Computed values

Ga₂Ru₄FeSc in P4/mmm; r2SCAN; maximum spin moment within an atomic sphere 2.86 Bohr magnetons
Hf₂Ba₃O₇ in I4/mmm, K at the Ba position, site 4e at 0 0 0.19; r2SCAN with HSE06 band edges; ZPL position for electron capture by a center of charge 0 4.40 eV; relaxation energy for electron capture in charge state 0 1.05 eV; average phonon energy for electron capture in charge state 0 45 meV; Huang–Rhys factor (lower bound) for electron capture in the 0 charge state 23.3; classical electron capture barrier for charge state 0 2.65 eV; photoluminescence peak energy for radiative recombination of a conduction-band electron with the defect in charge state 0 3.34 eV
Hf4ZrC2N3 in C2/m; r2SCAN+rVV10+SOC; near-Fermi-level density of states (DOS, window half-width ≈ 0.2 eV) 0.227 states/eV per atom
TaLi₅O₅ in C2/m, O self-interstitial; r2SCAN with HSE06 band edges; (-1/-2) thermodynamic transition level above the valence band edge 2.48 eV; (-1/-2) thermodynamic transition level below the conduction band edge 2.88 eV
RhNiSe₆ in P1̄; r2SCAN shifted to the HSE06 gap; theoretical optical absorption onset relative to Eg 0.02 eV; direct absorption onset at α = 10 μm⁻¹ 1.17 eV; optical absorption coefficient for vertical transitions at a wavelength of 589 nm 22 per μm; ideal solar cell efficiency η (thickness L = 0.5 μm, direct absorption) 32.9 %
A15 IrV₃ in Pm3̄n; r2SCAN; formation energy -0.56 eV per atom
AuMo₂Nb₃ in P4/mmm; r2SCAN; absorptive part of the interband relative permittivity at 0.5 eV 110; absorptive part of the interband relative permittivity at 0.75 eV 44; absorptive part of the interband relative permittivity at 1 eV 38; absorptive part of the interband relative permittivity at 1.25 eV 42; absorptive part of the interband relative permittivity at 1.5 eV 41; absorptive part of the interband relative permittivity at 2 eV 32
Zn₅AgCo₂Sc₂ in P4/mbm; r2SCAN; total magnetic moment per atom 0.00 μ_B/atom
BaAl2S4 in P4/nbm, at 600 K; r2SCAN+rVV10; median mean free path of heat carriers 7.6 nm; median speed of heat-carrying phonons 2.8 km s⁻¹; median τ of heat-carrying phonons 2.6 ps
SnTb₄Se₃ in I4/mmm, neutral Se vacancy; r2SCAN+rVV10 (remark: 4f moments left out); ΔM_tot per vacancy 0.00 Bohr magnetons
amorphous La0.8B0.2O1.5 on 4H-SiC; r2SCAN with hybrid band edges (remark: a learned potential made the glass; this method failed a lab check: barrier for electrons); conduction-edge offset (barrier for electrons) 0.566 eV
NaAg4Br5 in I4/mmm, -0.8% biaxial strain in the (001) plane; r2SCAN (remark: without LO-TO splitting); maximum zone-center phonon frequency (no LO-TO splitting) 177 cm⁻¹
Ga₂InP₃ in P2; r2SCAN; cell parameter a 5.600 Å; lattice parameter b 5.619 Å; c-axis lattice parameter 8.839 Å
V₂ZnO₄ in I4₁/a; r2SCAN+U; dω_max/dP 5.0 cm-1/GPa; γi of the highest-frequency mode 1.40; minimum mode Grüneisen parameter for frequencies at or above 50 cm-1 -0.2; K0 188 GPa
AgF3 in Pnma; r2SCAN; ⟨V_Bader⟩(Ag) 12.2 Å³; ⟨V_Bader⟩(F) 15.4 Å³
CuBaBSe₃ in P2₁; HSE06 (remark: without LO-TO splitting); maximum zone-center phonon frequency (no LO-TO splitting) 743 cm⁻¹
Hf₃Y₄O₁₂ in P1̄, Y-on-Hf antisite defect, site 2i at 0.11 0.14 0.91, in the growth that favours it most; r2SCAN with HSE06 band edges; formation energy in the 0 charge state with the Fermi level at the valence band maximum 1.15 eV; formation energy in the -1 charge state with the Fermi level at the valence band maximum 2.29 eV
Ba₄AsOTe in Cmcm; r2SCAN+rVV10; DOS at EF with SOC 0.58 per eV per atom
C₆H₃KN₂O₄ in Cc; r2SCAN (remark: signs depend on the cell's orientation); nonlinear optical coefficient d33 0.06 pm/V; nonlinear optical coefficient d11 0.06 pm/V; nonlinear optical coefficient d32 -0.04 pm/V; nonlinear optical coefficient d31 -0.01 pm/V; nonlinear optical coefficient d12 -0.01 pm/V; nonlinear optical coefficient d13 0.00 pm/V
MgCu₂SiTe₄ in I4̄2m; HSE06; theoretical smallest direct band-gap energy Eg,dir 1.65 eV
PtNb₅ in Cmmm; r2SCAN; stiffness coefficient c44 65.6 GPa; stiffness coefficient c55 51.3 GPa; stiffness coefficient c66 98.7 GPa
Cd₃Mg₂Se₃Te₂ in R3m, (112̄0) surface, 8.8 Å film; r2SCAN; conduction band minimum below the vacuum level 3.80 eV
AlNiSm₃S₇ in P6₃; HSE06 (remark: 4f levels left out); theoretical band gap 2.91 eV
CeH₂P₂O₆ in P3̄m1, atomically thin sheet, 1 layer; HISS; surface ionization energy 8.51 eV
ZnTi₂N in Cmcm; r2SCAN; bulk modulus K 165 GPa
PbZrO₄ in I4₁md; r2SCAN+rVV10 (remark: doubtful: it includes the strain energy of another functional's geometry); formation energy -2.39 eV per atom
Al₃ZnLa in I4mm; r2SCAN; ⟨V_Bader⟩(La) 23.4 Å³; ⟨V_Bader⟩(Zn) 24.7 Å³; ⟨V_Bader⟩(Al) 17.9 Å³
GeClF₃ in P2₁; r2SCAN+rVV10; formation energy -2.19 eV per atom
BiAc₂Rb₃S₆ in C2/m; r2SCAN+rVV10; 4p orbital population per Rb atom (occupied states) 6.0; centre of gravity of the occupied Rb 4p states with respect to the top of the valence band -9.88 eV; 6s orbital population per Bi atom (occupied states) 2.0; centre of gravity of the occupied Bi 6s states with respect to the top of the valence band -9.14 eV; 6p orbital population per Bi atom (occupied states) 2.1; 6d orbital population per Ac atom (occupied states) 1.8
Ti4Mo3Ir in Pmmm; r2SCAN; average Bader charge of Ti 1.20 e; average Bader charge of Mo -0.96 e; average Bader charge of Ir -1.95 e
Sc₂Ca₂Ge₂O in I4/mmm; r2SCAN; worst-axis resistivity scaling figure of merit ρ0 × λ 160 ×10⁻¹⁶ Ω m²
Na2MgGeS4 in I-4; r2SCAN; Ge quadrupolar coupling constant CQ (absolute value) 11.0 MHz; max. NQR freq. (Ge) 1.83 MHz; electric field gradient (EFG) Vzz at sulfur nuclei 14.6 ×10²¹ V/m²; sulfur electric field gradient (EFG) asymmetry parameter 0.12; S quadrupolar coupling constant CQ (absolute value) 24.5 MHz; max. NQR freq. (S) 12.3 MHz